Nb1 Se1 Te1 in P2₁/m by r2SCAN+rVV10 → volume of the unit cell (6 atoms) 146.0 Å³, volume per atom 24.33 Å³
Lu1 O3 Sb1 in R3̄ by r2SCAN+rVV10 → volume of the unit cell (hexagonal axes, Z = 6) 517.5 Å³
Ta5N3 in P31m by r2SCAN meta-GGA → volume of the unit cell 304.8 Å³, number of formula units Z 3
Mo1 N2 Nb1 Ti2 in Imm2 by r2SCAN meta-GGA → volume of the unit cell (12 atoms) 153.0 Å³
Au3 Bi1 In1 in P3m1 by r2SCAN meta-GGA → volume of the unit cell (Z = 1) 115.9 Å³, volume per atom 23.19 Å³
trihafnium tetranitride (Hf₃N₄) in I4̄3d by DFT (PBEsol) → volume of the unit cell (28 atoms) 423.1 Å³
CoMoSe4 in Cm by r2SCAN+rVV10 → volume of the unit cell (72 atoms) 1417 Å³, volume per atom 19.68 Å³
Co1 Fe1 Pt2 in Fm3̄m by DFT (PBEsol) (remark: not the ground state) → volume of the unit cell (16 atoms) 213.1 Å³
Cu2 Ni1 in P3̄m1 by SevenNet-l3i5 (machine-learned potential) → volume of the unit cell (3 atoms) 34.04 Å³
rock-salt PbTe in Fm-3m by r2SCAN meta-GGA → volume of the unit cell (Z = 4) 279.1 Å³, volume per atom 34.89 Å³
Tc2 Tm1 in P6₃/mmc by r2SCAN meta-GGA → volume of the unit cell 213.8 Å³, number of atoms in the cell 12
Au1 Ba8 In2 in C2/m by r2SCAN+SOC → volume of the unit cell (22 atoms) 985.0 Å³
Ti2Sn3S7Se3 in P3m1 by r2SCAN+D3(BJ) → volume of the unit cell (Z = 1) 336.6 Å³
Cl1 I5 Ir3 P3 in P31m by HSE06+D3(BJ) → volume of the unit cell 284.2 Å³, number of atoms in the cell 12, volume per atom 23.69 Å³
BaCa3O4 in Cmmm by r2SCAN meta-GGA → volume of the unit cell 252.0 Å³, number of formula units Z 2
Ba1 Ga2 In1 Zn1 in F222 by r2SCAN+D3(BJ) → volume of the unit cell (Z = 4) 464.5 Å³